Calculated properties

Crystal & Symmetry & System & Functional & Enthalpy of solution of the dopant [eV] & Dopant ΔH_sol at saturation [eV] & Volume change per dopant atom [Å³] & Solute-vacancy binding energy [eV] \\
\hline
Y7CmB16 & P6/mmm & dilute Cm solute & DFT (r2SCAN) & 0.66 & 0.66 & 1.6 & 0.15 \\